DFT results

compound & symmetry & system & functional & lattice thermal conductivity [W/m-K] & lattice contribution to thermal conductivity in the isotopically pure limit [W/m-K] & κ$_{ph}$ with boundary scattering for 100 nm grains [W/m-K] & lattice contribution to the thermal diffusivity [mm²/s] & isochoric heat capacity per unit volume [MJ/(m³ K)] & heat-capacity-weighted anharmonic phonon linewidth as a percentage of frequency \\
\hline
Mg5ZnN4 & Pmmn & at 300 K & DFT-r2SCAN & 6.8 & 6.9 & 4.5 & 2.6 & 2.60 & 2.4 \\
monazite samarium phosphate & - & temperature: 600 K & DFT-r2SCAN & 2.0 & 2.0 & 1.8 & 0.66 & 3.03 & 3.7 \\